DFT results

monoclinic NiBiCa<sub>2</sub>O<sub>6</sub> in P2<sub>1</sub>/m, no. 11 by r2SCAN+U -> d ln μ/d ln V of the magnetic moment μ 1.37, incompressibility K 130 GPa
Rb2NbI6 in Fm-3m by AM05 -> ν<sub>H</sub> 0.290, speed of sound (longitudinal, polycrystalline) 1.912 km s⁻¹, isotropic aggregate V<sub>S</sub> 1.040 km s⁻¹, Debye temperature Θ<sub>D</sub> from the average sound velocity 99.45 K